Computed values

[DFT-r2SCAN] rhombohedral lanthanum iron silicide LaFe₂Si [#160]: energy above the hull (EAH) = 145 meV per atom, crystal binding energy relative to isolated atoms = 4.74 eV/atom, Fermi-level density of states = 0.77 per eV per atom, Sommerfeld parameter γ from the bare DOS at E_F = 7.32 mJ/(mol K²), D_calc = 6.05 g cm⁻³
[PET-MAD, harmonic, at constant volume, on a structure that the potential relaxed and DFT didn't] monoclinic hafnium niobium silicide HfNbSi₂ [#14]: harmonic phonon heat capacity at 298 K calculated with a machine-learned potential = 88.4 J/(mol K)
[r2SCAN+U+rVV10] NiIrCl6 [P-31c]: energy above the hull (EAH) = 0.0 meV per atom, Fermi-level density of states = 0.64 per eV per atom, Sommerfeld parameter γ from the bare DOS at E_F = 12.00 mJ/(mol K²), D_calc = 4.45 g cm⁻³, SOC-corrected formation energy = -0.783 eV/atom
[PBEsol+DMFT] L12 NiPt₃ [#221]: electronic specific heat coefficient = 27.672 mJ/(mol K²)